First-principles data

Task: estimate the HSE06, with r2SCAN's spin-orbit correction result for chalcopyrite LiInSe2 in I-42d (light: 450, lifetime: 1, gap: HSE06, bands: semilocal).
Answer: calculated band gap Eg in the photovoltaic cell 2.51 eV
Measurements on LiInSe2 (Pna21) find a band gap of 2.83 eV (298 K).

Q: What does HSE06, with r2SCAN's spin-orbit correction give for LaGaTe₂ in P2₁/m?
A: The calculated band gap Eg in the photovoltaic cell is 1.45 eV.

Q: What does G0W0@r2SCAN, with r2SCAN's spin-orbit correction give for MgCdSe₂ in Pmn2₁ (light: 450, lifetime: 1, gap: G0W0, bands: semilocal)?
A: The calculated band gap Eg in the photovoltaic cell is 2.80 eV.